First-principles data

orthorhombic La₃YBi₄ in Cmmm, [100]–[001] shear strain: +2.25% by PET-OMat-S (machine-learned potential) => strain energy Es 2.718 meV atom⁻¹, shearing stress (τ) 1.084 GPa
MgTe in F-43m, +4.5% shear strain between [001] and [110] by SCAN => strain energy Es 4.080 meV atom⁻¹, shearing stress (τ) 0.854 GPa
triclinic Mg₂SiGeO₆ in P1, +1.5% axial strain in the [001] direction by DFT (r2SCAN) => strain energy Es 0.811 meV atom⁻¹, σ_uniaxial (tensile > 0) 1.471 GPa
trigonal MoRuIrO₆ in P3m1, (0001) in-plane biaxial strain of +0.5% by PET-OMat-S (machine-learned potential) => strain energy Es 0.652 meV atom⁻¹, avg. in-plane stress (+ = tension) 2.104 GPa
hexagonal SrAg₅ in P6/mmm, (11-20) in-plane biaxial strain of +3% by DFT-PBEsol (remark: doubtful) => strain energy Es 13.10 meV atom⁻¹
ZnCd2C3N6 in C2/m, +2% biaxial strain in the (010) plane by r²SCAN+D3(BJ)-ATM => strain energy Es 6.969 meV atom⁻¹, avg. in-plane stress (+ = tension) 4.526 GPa
rhombohedral V₂O₃, (11-20) in-plane biaxial strain of +0.5% by DFT-PBEsol (remark: doubtful) => strain energy Es 0.532 meV atom⁻¹, avg. in-plane stress (+ = tension) 2.082 GPa
rhombohedral TiTa₄ in R-3m, (0001) in-plane biaxial strain of -2.4% by EAM (force field) => strain energy Es 20.07 meV atom⁻¹, avg. in-plane stress (+ = tension) -7.586 GPa
hexagonal Y₃Sc₃RhPbSi in P-6, (0001) in-plane biaxial strain of -2.4% by PET-MAD-S 1.6 (machine-learned potential) => strain energy Es 8.473 meV atom⁻¹, avg. in-plane stress (+ = tension) -2.375 GPa
GaAlN2 in P4/nmm, +0.8% biaxial strain in the (001) plane by revTPSS => strain energy Es 1.181 meV atom⁻¹, avg. in-plane stress (+ = tension) 3.219 GPa
In3AlP3As in Amm2, +1.2% biaxial strain in the (010) plane by SCAN+rVV10 => strain energy Es 2.464 meV atom⁻¹, avg. in-plane stress (+ = tension) 1.682 GPa
monoclinic WO₃ in P2₁/c, [001]–[010] shear strain: +2.4% by DFT-PBEsol => strain energy Es 1.026 meV atom⁻¹, shearing stress (τ) 0.738 GPa
monoclinic Sn₇Se₂Te₅ in C2/m, [100]–[010] shear strain: +4.5% by PET-OMAD-S (machine-learned potential) => strain energy Es 9.423 meV atom⁻¹, shearing stress (τ) 2.258 GPa
rhombohedral LiCa₂AgBr₆ in R3, uniaxial [1-100] strain of +4.5%, laterally clamped by PET-OMat-S (machine-learned potential) => strain energy Es 5.953 meV atom⁻¹, σ_uniaxial (tensile > 0) 1.344 GPa
fluorite CeO₂, +2.4% axial strain in the [110] direction by DFT (r2SCAN) => strain energy Es 3.646 meV atom⁻¹, σ_uniaxial (tensile > 0) 3.868 GPa
orthorhombic InAlAsSb in Pmm2, (100) in-plane biaxial strain of -1.2% by DFT (r2SCAN) => strain energy Es 3.078 meV atom⁻¹, avg. in-plane stress (+ = tension) -1.432 GPa
trigonal TiMoTaC₃ in P3m1, -3% axial strain in the [0001] direction by MACE-MPA-0 (machine-learned potential) => strain energy Es 12.94 meV atom⁻¹, σ_uniaxial (tensile > 0) -12.94 GPa
Li2TiN2 in P-3m1, -1.2% uniaxial strain along [1-100] by PET-MAD-S 1.6+D3(BJ) (machine-learned potential) => strain energy Es 1.460 meV atom⁻¹, σ_uniaxial (tensile > 0) -4.483 GPa
rhombohedral SnB₂TiS₆ in R-3, (0001) in-plane biaxial strain of +1%, no out-of-plane cell relaxation by PET-OMat-S (machine-learned potential) => strain energy Es 1.770 meV atom⁻¹, avg. in-plane stress (+ = tension) 1.378 GPa
In2TaNbO8 in P2, -1.2% biaxial strain in the (010) plane by PET-MAD-S 1.6 (machine-learned potential) => strain energy Es 3.128 meV atom⁻¹, avg. in-plane stress (+ = tension) -3.489 GPa
monoclinic Ga₂Al₃O₈ in C2/m, uniaxial [100] strain of -1.5%, laterally clamped by MACE-MPA-0 (machine-learned potential) => strain energy Es 1.732 meV atom⁻¹, σ_uniaxial (tensile > 0) -3.719 GPa
tetragonal MnFe₂Ni in P4/mmm, (001) in-plane biaxial strain of +0.8% by MEAM (force field) => strain energy Es 0.624 meV atom⁻¹, avg. in-plane stress (+ = tension) 1.054 GPa
rhombohedral InAl₃BAs₅ in R3m, [11-20]–[1-100] shear strain: +2.25% by DFT (r2SCAN) (remark: doubtful: the k-mesh, or the interpolation on it, may be too coarse) => strain energy Es 1.216 meV atom⁻¹, shearing stress (τ) 0.828 GPa
rhombohedral SnPb₄Se₅ in R-3m, -2.4% axial strain in the [1-100] direction by DFT (r2SCAN) => strain energy Es 3.123 meV atom⁻¹, σ_uniaxial (tensile > 0) -1.392 GPa
rhombohedral Mg₂CdHg₄S₇ in R3m, (0001) in-plane biaxial strain of +1% by DFT (r2SCAN) => strain energy Es 1.519 meV atom⁻¹, avg. in-plane stress (+ = tension) 0.968 GPa
NaLi2BiI6 in R3, +1.5% biaxial strain in the (0001) plane by AM05 => strain energy Es 1.188 meV atom⁻¹, avg. in-plane stress (+ = tension) 0.373 GPa
Mg2Hf2SbAs in Cmcm, -0.5% biaxial strain in the (001) plane by PET-OMat-S (machine-learned potential) => strain energy Es 0.532 meV atom⁻¹, avg. in-plane stress (+ = tension) -0.779 GPa
orthorhombic GaAlB₂Sb₄ in Pmm2, (001) in-plane biaxial strain of +3% by AM05 => strain energy Es 14.95 meV atom⁻¹, avg. in-plane stress (+ = tension) 3.334 GPa
RbUO3Cl in P21/m, +3% uniaxial strain along [100], other dimensions held by DFT-PBEsol => strain energy Es 2.739 meV atom⁻¹, σ_uniaxial (tensile > 0) 1.350 GPa
Al5Sb3As2 in Cm, +2.25% biaxial strain in the (001) plane by BEEF-vdW => strain energy Es 8.470 meV atom⁻¹, avg. in-plane stress (+ = tension) 2.141 GPa
La2Pt3Hg3 in Amm2, -1.6% biaxial strain in the (001) plane by PET-OMAD-S (machine-learned potential) => strain energy Es 4.401 meV atom⁻¹, avg. in-plane stress (+ = tension) -1.962 GPa
trigonal AlBP₂ in P3m1, uniaxial [11-20] strain of +2%, laterally clamped by DFT (r2SCAN) => strain energy Es 3.904 meV atom⁻¹, σ_uniaxial (tensile > 0) 3.918 GPa